Calculated properties

AgTaO(SeO3)2(100) in #63, Se-terminated, with O beneath by r²SCAN+rVV10 → calculated surface gap 2.51 eV
double perovskite Ba2MnWO6(111) in #225, terminated by a half-occupied layer of Mn, with BaO3 beneath by r²SCAN+U → calculated surface gap 1.49 eV
SeO2 in P212121, (001) surface, ending in O over Se by r²SCAN+rVV10 → calculated surface gap 3.81 eV
LaZnPO in P4/nmm, (102) surface, ending in ZnO over P by r²SCAN → calculated surface gap 0.76 eV
silver indium aluminum telluride (AgInAl4Te8) in #5, (100) facet, terminated by Te (out of AlTe2), with AlTe (out of AlTe2) and Te beneath by r²SCAN+rVV10 → calculated surface gap 0.82 eV
AgHg2AlS4 in I-42m, (100) surface, ending in 2 S over AgHg2Al by r²SCAN → calculated surface gap 0.87 eV